DFT results

Within DFT (r2SCAN), KTiO4B in P3, no. 143 is found to have a cell volume V (Z = 1) of 91.21 Å³ and a volume per atom of 13.03 Å³. Within DFT-PBEsol, NbRbCs2Se3Te in Cm, no. 8 is found to have a cell volume V (16 atoms) of 621.7 Å³. Within PET-OMAD-S (machine-learned potential), In2Al7Ni6 in R3, no. 146 is found to have a cell volume V (hexagonal axes, 45 atoms) of 644.6 Å³ and a volume per atom of 14.32 Å³. ordered Ge0.2Si0.8 in C2/m, no. 12 was studied in PET-OMat-S (machine-learned potential), where its cell volume V (20 atoms) equals 419.6 Å³ and its volume per atom equals 20.98 Å³. Sn4Ag in Ccce, no. 68 was studied in WC, where its cell volume V equals 511.7 Å³ and its number of formula units Z equals 4. NiAs-type PdSb was studied in r2SCAN+rVV10, where its cell volume V (Z = 2) equals 81.44 Å³. Within PBE+D3(BJ), sphalerite ZnTe is found to have a cell volume V of 228.1 Å³ and a number of formula units Z of 4. C15 Ir2Y was studied in vdW-DF2, where its cell volume V equals 469.4 Å³ and its number of formula units Z equals 8. SnH3Br in Cmc2_1, no. 36 was studied in rVV10, where its cell volume V equals 377.0 Å³ and its number of formula units Z equals 4. trigonal GeSb2Te4 was studied in DFT-PBE, where its cell volume V (hexagonal axes, 21 atoms) equals 637.3 Å³. Within DFT (r2SCAN), MgNbN2 in P63/mmc is found to have a cell volume V (8 atoms) of 83.04 Å³. Within DFT (r2SCAN), GaCdCuS3 in I-42d, no. 122 is found to have a cell volume V (Z = 8) of 992.2 Å³. Ti2TaO2N in Pm was studied in DFT (r2SCAN), where its cell volume V (Z = 2) equals 127.2 Å³. Within hybrid DFT (HSE06), HfZnSc2O6 in R3, no. 146 is found to have a cell volume V (hexagonal axes) of 350.4 Å³, a number of atoms in the cell of 30 and a volume per atom of 11.68 Å³. Mn3CoNi2 in P4/mmm was studied in DFT (r2SCAN), where its cell volume V (6 atoms) equals 72.92 Å³ and its volume per atom equals 12.15 Å³. Within HISS, Ni2HfSi3 in P-4m2, no. 115 is found to have a cell volume V (Z = 1) of 86.94 Å³ and a volume per atom of 14.49 Å³.